{"compound": "hexagonal CsMgCl3", "space_group": "P63/mmc", "method": "PET-OMat-S (machine-learned potential)", "unit-cell volume (10 atoms) [Å³]": 301.5}
{"compound": "BaMgAg2Ta2O8", "space_group": "P-3", "method": "SevenNet-0 (machine-learned potential)", "unit-cell volume [Å³]": 214.9, "number of formula units Z": 1, "volume per atom [Å³]": 15.35}
{"compound": "Ir3RuNi", "space_group": "P21/m, monoclinic", "method": "r2SCAN", "unit-cell volume [Å³]": 134.5, "number of formula units Z": 2, "volume per atom [Å³]": 13.45}
{"compound": "MnGe2Te2F2", "space_group": "P-4m2, tetragonal", "method": "r2SCAN", "unit-cell volume [Å³]": 146.2, "number of formula units Z": 1, "volume per atom [Å³]": 20.88}
{"compound": "Ca2Si2As2PBr3", "space_group": "Cm, monoclinic", "method": "PBEsol", "unit-cell volume (Z = 2) [Å³]": 522.4, "volume per atom [Å³]": 26.12}
{"compound": "Ga2InScO6", "space_group": "P-3m1, trigonal", "method": "PBEsol", "unit-cell volume [Å³]": 114.4, "number of formula units Z": 1}
{"compound": "CuKF4", "space_group": "Cmcm, orthorhombic", "method": "HSE06", "unit-cell volume (Z = 4) [Å³]": 353.0, "volume per atom [Å³]": 14.71}
{"compound": "CoHf4(AsO4)6", "space_group": "R-3", "method": "r2SCAN+U", "unit-cell volume (hexagonal axes) [Å³]": 1588, "number of atoms in the cell": 105}
{"compound": "Al5In3Mg4S16", "space_group": "P-1, triclinic", "method": "r2SCAN+rVV10", "unit-cell volume [Å³]": 571.5, "number of formula units Z": 1, "volume per atom [Å³]": 20.41}
{"compound": "MgFe2O3", "space_group": "C2/c", "method": "r2SCAN+U", "unit-cell volume (Z = 4) [Å³]": 239.3, "volume per atom [Å³]": 9.970}
{"compound": "AuNiTe", "space_group": "P4/nmm, tetragonal", "method": "r2SCAN+rVV10", "unit-cell volume (6 atoms) [Å³]": 109.3}
{"compound": "AgCuMgI4", "space_group": "Aem2, orthorhombic", "method": "PBEsol", "unit-cell volume (28 atoms) [Å³]": 937.8, "volume per atom [Å³]": 33.49}